First-principles data

r2SCAN predicts that Hf2 In1 Mo1 in No. 123 has a cell volume (4 atoms) of 79.60 Å³.
r2SCAN gives Hf1 O6 Sn1 Sr2 in No. 87 a cell volume (Z = 2) of 269.3 Å³ and a volume per atom of 13.46 Å³.
optB88-vdW predicts that Ba3BiAs4 in Immm has a cell volume of 558.0 Å³, a number of formula units Z of 2 and a volume per atom of 34.88 Å³.
AM05 predicts that rock-salt hafnium nitride in No. 225 has a cell volume (8 atoms) of 90.20 Å³.